{"formula": "Sr₂Ni₃Ge₂", "sg": "Pmma, no. 51", "xc": "DFT-r2SCAN", "⟨V_Bader⟩(Sr) [Å3]": 20.2, "⟨V_Bader⟩(Ni) [Å3]": 15.7, "⟨V_Bader⟩(Ge) [Å3]": 25.0}
{"formula": "C6H8N2O", "sg": "P21/c", "xc": "r²SCAN+rVV10", "⟨V_Bader⟩(C) [Å3]": 8.6, "⟨V_Bader⟩(H) [Å3]": 5.9, "⟨V_Bader⟩(O) [Å3]": 18.1, "⟨V_Bader⟩(N) [Å3]": 15.0}
{"formula": "RbCeS₂", "sg": "R3̄m, no. 166", "xc": "r²SCAN+rVV10", "⟨V_Bader⟩(Rb) [Å3]": 28.2, "⟨V_Bader⟩(Ce) [Å3]": 20.8, "⟨V_Bader⟩(S) [Å3]": 34.7}
{"formula": "Mg₃Ni₇B₂", "sg": "R3̄m, no. 166", "xc": "DFT-r2SCAN", "⟨V_Bader⟩(Mg) [Å3]": 5.8, "⟨V_Bader⟩(Ni) [Å3]": 15.2, "⟨V_Bader⟩(B) [Å3]": 7.8}